[PBE] VMnB8 (space group P21212): average volume per atom = 7.5 Å3/atom
[PBEsol] Sr3TcN3 (space group P63/m): mass per unit volume = 4.91 g cm⁻³, N(EF) = 0.65 per eV per atom